Simulation summary

Compound & Functional & Result \\
\hline
monoclinic tantalum pentoxide (111) with a rhombohedral Mo$_3$Te$_4$(10$\bar{1}$1) overlayer & r2SCAN+rVV10 & shortest film–substrate distance 2.23 angstrom; interface dipole Δ -0.16 eV \\
cubic gallium phosphide (100) with a cubic zinc selenide (100) overlayer, coincidence cell 2 & r2SCAN+rVV10 & shortest cross-interface distance d$_{min}$ 2.30 angstrom \\
rhombohedral zinc silicate (11$\bar{2}$0) with a cubic LaNi$_2$(110) overlayer & r2SCAN+rVV10 & shortest film–substrate distance 1.90 angstrom; interface dipole Δ -2.48 eV \\
orthorhombic lanthanum borate (101) with a tetragonal TaNi$_2$(112) overlayer & r2SCAN+rVV10 & shortest film–substrate distance 2.00 angstrom; interface dipole Δ 1.16 eV \\